DFT results

With GGA-PBEsol, we obtain for Cu3AgCl4 (I-42m) (+0.8% biaxial strain in the (001) plane) a theoretical VBM–CBM gap of 0.38 eV.
Calculations on CoAuTe4 (C2/m) with HSE yield a theoretical VBM–CBM gap of 0.00 eV.
Calculations on YFeB<sub>2</sub> (Pnma, orthorhombic) with r²SCAN yield a theoretical VBM–CBM gap of 0.00 eV.
Calculations on Au4Sn2Se3STe2 (P1) (on the lattice of Ag4Sn2Se3STe2) with HSE yield a theoretical VBM–CBM gap of 1.56 eV.
Calculations on monoclinic Sr<sub>2</sub>MnMoO<sub>6</sub> with r2SCAN+U yield a theoretical VBM–CBM gap of 1.34 eV.
Calculations on C16H30NiO6 (P-1) with HSE yield a theoretical VBM–CBM gap of 3.96 eV.
With B1WC, we obtain for SrBiFeTiO<sub>6</sub> (R3, rhombohedral) (remark: not the ground state) a theoretical VBM–CBM gap of 2.81 eV.
Calculations on RhPt5 (C2/m) (+3.6% uniaxial strain along [100], other dimensions held) with GGA-PBEsol yield a theoretical VBM–CBM gap of 0.00 eV.